Simulation summary

formula; space group; theory; result
Tl₂SrTiSe₄; P2₁2₁2; r2SCAN+rVV10; "volume of the conventional unit cell (Z = 2) 469.0 Å³; volume per atom 29.31 Å³"
B₃AlSb₄; Pm; HISS; "volume of the conventional unit cell 162.2 Å³; number of formula units Z 1"
SrMo₂O₄; Pmmn; DFT (r2SCAN); "volume of the conventional unit cell 350.8 Å³; number of formula units Z 4"
CdGeP₂; R3m; DFT (PBEsol); "volume of the conventional unit cell (hexagonal axes) 273.6 Å³; number of atoms in the cell 12"
PbLuAgF₆; P-6; PBE0; "volume of the conventional unit cell 124.0 Å³; number of atoms in the cell 9; volume per atom 13.78 Å³"
Rb₂LiIrH₆; P-3m1; DFT (r2SCAN); "volume of the conventional unit cell 152.1 Å³; number of formula units Z 1"
Li₂Ti₂Pt₂GaAl; P-4m2; DFT (r2SCAN); "volume of the conventional unit cell 113.6 Å³; number of formula units Z 1"
AgGaC; F-43m; DFT (r2SCAN); "volume of the conventional unit cell 166.2 Å³; number of formula units Z 4; volume per atom 13.85 Å³"
Mn₆Fe₆Ga₂AsP; I-42m; DFT (PBEsol); "volume of the conventional unit cell 365.1 Å³; number of formula units Z 2"
Y₂Cu₃Zn₈Al₆; R-3m; DFT (r2SCAN); "volume of the conventional unit cell (hexagonal axes) 881.2 Å³; number of formula units Z 3; volume per atom 15.46 Å³"
SrMn7O12; Im-3; DFT (r2SCAN); volume of the conventional unit cell (40 atoms) 404.4 Å³
alpha2-Ti₃Ga; -; DFT (PBE); volume of the conventional unit cell (8 atoms) 130.9 Å³
In₂Ta₃S₆; R32; DFT (r2SCAN); "volume of the conventional unit cell (hexagonal axes) 740.9 Å³; number of atoms in the cell 33"
Ta₃NbCr₈; P-4m2; DFT (PBEsol); "volume of the conventional unit cell 161.4 Å³; number of formula units Z 1"
Ba₄Cu₆F₁₉; I23; r2SCAN+U; "volume of the conventional unit cell 832.3 Å³; number of formula units Z 2"
CaAl₂Bi₂; R-3m; hybrid DFT (HSE06); "volume of the conventional unit cell (hexagonal axes) 455.7 Å³; number of formula units Z 3"